We ran r2SCAN+rVV10 on InAlSe2 (C2/c) and found that its directionally averaged hole effective mass (harmonic mean) is 0.417 mₑ.
We ran HSE06 hybrid DFT on C9H12O4 (P1) and found that its calculated electronic band gap is 4.5 eV.
When B3 BeS is calculated with evGW0 from r2SCAN, the smallest direct gap from eigenvalue self-consistent GW0 is 7.77 eV.
When Fe2WO6 (Pnnm) is calculated with r2SCAN+U, the average net Bader charge per Fe atom is 1.96 e, the average net Bader charge per W atom is 3.22 e and the average net Bader charge per O atom is -1.19 e.
When C24H26Cl2CoN4O16 (P-1) is calculated with r2SCAN+rVV10, the G-modulus is 5.8 GPa, the Young's modulus of elasticity is 15.6 GPa, the Poisson ratio (ν) is 0.34, the crystallographic density Dx is 1.81 g/cm³, the hydrostatic bulk modulus is 14.7 GPa and the A^U is 5.4.
We ran r2SCAN meta-GGA on wurtz-stannite Cu2MnSiS4 and found that its occupation n_3d per Cu atom is 9.8, its centre of gravity of the occupied Cu 3d states with respect to the top of the valence band is -1.72 eV, its occupation n_3d per Mn atom is 5.3, its centre of gravity of the occupied Mn 3d states with respect to the top of the valence band is -3.21 eV, its occupation n_3p per Si atom is 2.2 and its occupation n_3p per S atom is 4.9.
We ran r2SCAN meta-GGA on Zr3Cu4Sn2 (P-62m) and found that its elastic tensor component C11 is 190 GPa, its elastic tensor component C12 is 88.3 GPa, its elastic tensor component C13 is 95.2 GPa, its elastic tensor component C33 is 197 GPa and its elastic tensor component C44 is 87.6 GPa.
We ran PET-OMat-S (machine-learned potential) on L21 MnIr2Al and found that its lowest zone-centre optic mode frequency (negative when imaginary) is 149.0 1/cm.
We ran HSE06+SOC on holes in Ga(IO3)3 (P63) (remark: The holes are so heavy that they may hop rather than move in bands, which the calculation assumes) and found that its Seebeck coefficient at 300 K and a carrier concentration of 1e+18 cm⁻³ is 763 uV/K, its Seebeck coefficient at 300 K and a carrier concentration of 1e+19 cm⁻³ is 565 uV/K, its Seebeck coefficient at 300 K and a carrier concentration of 1e+20 cm⁻³ is 366 uV/K and its Seebeck coefficient at 300 K and a carrier concentration of 1e+21 cm⁻³ is 165 uV/K.
We ran r2SCAN+rVV10 on NaIn5Se8 (P-42m) and found that its average net Bader charge per Na atom is 0.84 e, its average net Bader charge per In atom is 1.12 e and its average net Bader charge per Se atom is -0.81 e.
When Pt2PdAl (Fmmm) is calculated with r2SCAN meta-GGA, the magnitude of the Al quadrupole coupling constant is 4.63 MHz and the highest nuclear quadrupole resonance frequency of aluminum is 1.35 MHz.
We ran evGW0@PBEsol on In2O3 (R-3) (+1.5% shear strain between [11-20] and [1-100]) and found that its calculated electronic band gap is 2.5 eV. In the lab, unstrained In2O3 (Ia-3) shows a band gap of 2.8 eV (indirect).